First-principles data

formula & symmetry & method & unit cell volume [Å³] & number of atoms in the cell \\
\hline
Th2ONTe2 & Immm & DFT (r2SCAN) & 570.0 & 24 \\